r2SCAN+rVV10 predicts that a-Al0.67Ba0.33O1.34 (remark: a learned potential made the glass) has a density of 3.91 g/cm³.
DFT-r2SCAN predicts that monoclinic CsAuCdSe2 [C2/m, monoclinic] has a computed widest gap near the Fermi level of 2.246 eV and a computed gap between filled and empty levels of 2.246 eV.
LC-ωPBE gives Sn replacing P (SnP) in monoclinic BaThP2O8 [C2/c, monoclinic] (1 of 8 replaced) a computed gap between filled and empty levels of 8.271 eV, a net spin moment of the cell of 1 μB and a largest spin moment on one atom of 0.736 μB.
r2SCAN+rVV10 gives Ba3Sr2Sb3 [P63/mcm] a mean Bader charge (Ba) of 1.13 e, a mean Bader charge (Sr) of 1.36 e and a mean Bader charge (Sb) of -1.94 e.
DFT-PBEsol gives tetragonal Be2AgGaSe4 [I-42m, tetragonal] a static dielectric constant of 10.1.
DFT-PBEsol predicts that Cu5Sn [F-43m] has a phonon-limited resistivity at 300 K of 17.6 μΩ cm. Experimentally, Cu5Sn (phase not stated) has a resistivity of 27.5 μΩ cm (298 K).
DFT-r2SCAN gives paulmooreite (Pb2As2O5) a mean Bader basin volume (Pb) of 24.4 Å³, a mean Bader basin volume (As) of 18.1 Å³ and a mean Bader basin volume (O) of 14.9 Å³.
r2SCAN+rVV10 gives KBa2MgMn4As5 [P4mm] a formation energy of -0.94 eV/atom.
DFT (LDA) gives bcc wolfram a Poisson's ratio (Hill average) of 0.295, a longitudinal speed of sound in a polycrystal of 5.262 km/s, a transverse speed of sound in a polycrystal of 2.838 km/s and an elastic Debye temperature of 379.6 K. In the lab, it shows a Poisson's ratio of 0.284 (bcc, 293 K), a longitudinal speed of sound of 5.41 km/s (bulk (plate) velocity, drawn), a transverse speed of sound of 2.883 km/s (297 K, isotropic average from single-crystal elastic constants) and a Debye temperature of 310 K (bcc, 298 K).
r2SCAN+rVV10 predicts that hexagonal boron nitride (under uniaxial strain of -1.5% in the [1-100] direction) has a lowest optical phonon at the zone centre (negative if imaginary) of 50.48 cm⁻¹.
r2SCAN+rVV10 predicts that PS2 [C2] has an isochoric specific heat at 298 K of 0.672 J/(g K).
PET-OMat-S (machine-learned potential) gives tetragonal Au2CuGa [P4/mmm, tetragonal] (remark: without LO-TO splitting) a highest zone-center phonon frequency of 156 cm-1.
r2SCAN+rVV10 with HSE06 band edges gives Br on S's site in AuPS4 [P-1] (site 2i at 0.33 0.97 0.83, in the growth that favours it most) a formation energy with Fermi level at valence band top (charge +1) of 0.72 eV, a formation energy with Fermi level at valence band top (charge 0) of 1.51 eV and a formation energy with Fermi level at valence band top (charge -1) of 2.97 eV.
DFT-r2SCAN predicts that Nb8C3N2 [C2/m] has a states at the Fermi level of 0.33 per eV per atom.
r2SCAN with HSE06 band edges predicts that the ScIr2/Ge(110) contact (remark: this method failed its lab check) has an electron barrier of 0.66 eV and a hole barrier of -0.01 eV.
DFT-HSE06 gives a pair made of Si replacing La and Zr replacing La (SiLa–ZrLa) in hexagonal lanthanum sesquioxide (remark: the host may rearrange around Si_La–Zr_La(-2)) a net spin moment (charge -2) of 0 μB.
r2SCAN+U predicts that triclinic Cs4Mo4(NSO3)(SO4)7 [P1, triclinic] has a formation energy of -1.79 eV/atom.
DFT-r2SCAN predicts that tetragonal CaNi2GeAs [I4mm, tetragonal] has a net magnetic moment of 0.00 μB/atom.
GW (G₀W₀@r2SCAN) gives rhombohedral La3O3S [R-3, rhombohedral] a computed band gap of 1.13 eV.
DFT-r2SCAN predicts that monoclinic Ti2PtCu [P21/m, monoclinic] has an elastic constant (C44) of 62.8 GPa, an elastic constant (C55) of 42.1 GPa, an elastic constant (C66) of 66.0 GPa, an elastic constant (C15) of 21.6 GPa, an elastic constant (C25) of -9.6 GPa and an elastic constant (C35) of 2.8 GPa.
DFT-r2SCAN gives rhombohedral LaTiAs2 [R-3m, rhombohedral] a volume of 22.6 Å³/atom.
HSE12 predicts that tetragonal Sc4AsS3 [I4/mmm, tetragonal] has a volume of 18.1 Å³/atom.
DFT-r2SCAN gives the (10-10) face of hexagonal Hf4AlC2N [P63mc, hexagonal] a work function of 3.56 eV.
r2SCAN+rVV10 gives triclinic SrH4P2O6 [P-1, triclinic] an exfoliation energy of 32.3 meV/Å², an exfoliation energy of 49 meV/atom, a layer ionisation energy of 6.60 eV and a layer electron affinity of 0.38 eV.
r2SCAN+U+rVV10 shifted to the HSE06 gap predicts that monoclinic NaMg2MnBr8 [P2/m, monoclinic] has a refractive index at long wavelengths of 2.21, an electronic permittivity of 4.90, a refractive index at 589 nm of 1.84, a birefringence at long wavelengths of 0.550, a birefringence at 589 nm of 0.217 and an onset of direct absorption at 1 per μm of 1.21 eV.
DFT-PBEsol gives a neutral Ta vacancy defect (VTa) (site 1 of 2) in monoclinic ZrTa2C3 [C2/c, monoclinic] (36-atom supercell) a density of states within about 0.4 eV of the Fermi level of 0.260 states/eV per atom.
DFT-r2SCAN predicts that Sn3Ge3Si2 [Pm] has a density of states within about 0.4 eV of the Fermi level of 0.044 states/eV per atom.
r2SCAN+U+rVV10 gives monoclinic Tl2MnCl5 [Cm, monoclinic] a formation energy of -1.21 eV/atom.
r2SCAN+U predicts that monoclinic KNaFeO3 [C2/c, monoclinic] has an electron density of states mass of 5.9 m_e, an effective density of conduction states at 300 K of 3.6e+20 per cm³, a distance to the next conduction band of its spin of 1.47 eV, a hole mass of 7.1 m_e, a hole density of states mass of 9.5 m_e and an effective density of valence states at 300 K of 7.3e+20 per cm³.
DFT-HSE06 predicts that Sr2Cu(SeO3)2Cl2 [P21/c] has a computed band gap of 3.69 eV.
DFT-r2SCAN gives trigonal AlGeO3 [P-31m, trigonal] a r2SCAN gap without the coupling of 4.10 eV.
r2SCAN+rVV10 gives AgAuIn2S4 [I-42m] a density of 5.74 g/cm³.